First-principles data

## (H3O)Ag(HSO4)2 in P21/c
r2SCAN+rVV10 results
field gradient Vzz (Ag): 5.07 ×10²¹ V/m²
field gradient's asymmetry (Ag): 0.67